r2SCAN+rVV10+SOC gives CaPbS2 [R-3m] a conventional cell volume (hexagonal axes) of 295.8 Å³ and a number of atoms in the cell of 12.
GFN1-xTB (tight binding) gives Ga2AlP3 [I-4m2] a unit cell volume (12 atoms) of 265.3 Å³.
r²SCAN gives clinokurchatovite B2CaMgO5 a conventional cell volume of 731.5 Å³, a number of atoms in the cell of 72 and a volume per atom of 10.16 Å³.
r2SCAN+rVV10 predicts that NbSi4W [P4/mmm] has a cell volume V (Z = 1) of 83.69 Å³.